| crystal | symmetry | functional | mean atomic volume [A^3/atom] |
|---|---|---|---|
| Ni<sub>3</sub>MoO<sub>6</sub> | C2, #5 | r2SCAN+U | 11.0 |